Simulation summary

Experiment gives AgGaSe2 (I-42d) a bulk modulus of 65 GPa (chalcopyrite). SCAN predicts that chalcopyrite AgGaSe2 (space group I-42d, #122) has a bulk modulus K of 59 GPa.
r2SCAN predicts that K3AlO3 (space group C2/m) has a bulk modulus K of 46 GPa.